| Compound | Space group | Case | Functional | Remark | Result |
|---|---|---|---|---|---|
| Bi2In4S9 | P-3c1 | Sn on In's site, site 4d at 1/3 2/3 0.02 | r2SCAN with HSE06 band edges | - | no. of unpaired electrons for defect charge +1 0.00; no. of unpaired electrons for defect charge 0 1; no. of unpaired electrons for defect charge -1 0.00 |
| monoclinic MgPSeS2 | C2/m | substitutional Br impurity at the S site | r2SCAN+rVV10 with HSE06 band edges | - | no. of unpaired electrons for defect charge +1 0.00; no. of unpaired electrons for defect charge 0 1; no. of unpaired electrons for defect charge -1 0.00 |
| AgGaSiSe4 | I-4 | N on Se's site | r2SCAN+rVV10 with HSE06 band edges | - | no. of unpaired electrons for defect charge 0 1; no. of unpaired electrons for defect charge -1 0.00 |
| orthorhombic Ge2ON2 | Cmc21 | substitutional C impurity at the O site | r2SCAN with HSE06 band edges | further charges may be stable | no. of unpaired electrons for defect charge +4 0.00; no. of unpaired electrons for defect charge +3 1; no. of unpaired electrons for defect charge +2 0.00; no. of unpaired electrons for defect charge 0 0.00; no. of unpaired electrons for defect charge -1 1 |
| BaSi6ON8 | Imm2 | Mn on Si's site, site 8e at 0.2 0.34 0.97 | r2SCAN with HSE06 band edges | - | no. of unpaired electrons for defect charge +1 2; no. of unpaired electrons for defect charge 0 3; no. of unpaired electrons for defect charge -1 4; no. of unpaired electrons for defect charge -2 5; no. of unpaired electrons for defect charge -3 4 |
| orthorhombic CdZnSe2 | Pmn21 | Zn vacancy | r2SCAN+rVV10 with HSE06 band edges | further charges may be stable | no. of unpaired electrons for defect charge +2 0.00; no. of unpaired electrons for defect charge -1 1; no. of unpaired electrons for defect charge -2 0.00 |
| cubic Ag3NbS4 | P-43m | S self-interstitial | r2SCAN+rVV10 with HSE06 band edges | further charges may be stable | no. of unpaired electrons for defect charge 0 0.00; no. of unpaired electrons for defect charge -1 1 |
| orthorhombic HfP2S6 | Fdd2 | substitutional F impurity at the S site, site 16b at 0.01 0.27 0.33 | r2SCAN+rVV10 with HSE06 band edges | - | no. of unpaired electrons for defect charge +1 0.00; no. of unpaired electrons for defect charge 0 1; no. of unpaired electrons for defect charge -1 0.00 |